DFT (r2SCAN) gives BiMgVO5 [P21/c] (at 600 K) a frequency at 50% cumulative lattice thermal conductivity of 40 1/cm and a frequency at 90% cumulative lattice thermal conductivity of 211 1/cm. r2SCAN+rVV10 gives Na3LaPa2Te6 [C2/m] a nearest-neighbour Pa–Te distance of 3.14 Å, a nearest-neighbour Na–Te distance of 3.17 Å and a nearest-neighbour La–Te distance of 3.22 Å.